Computed values

Crystal & Space group & Case & Functional & Relaxation energy for hole capture in charge state -1 [eV] & Mean phonon energy ħω for hole capture at q = -1 [meV] \\
\hline
BaNb$_2$O$_4$ & Pbcm & O vacancy defect ($\mathrm{Vac_{O}}$), Wyckoff position 4d (0.48, 0.65, 0.25) & r2SCAN with HSE06 band edges & 0.21 & 37 \\